With r2SCAN, we obtain for Hf5S8 (R-3m) a wavelength of the dip in reflectivity of 550 nm and a reflectivity at the dip wavelength of 13 %.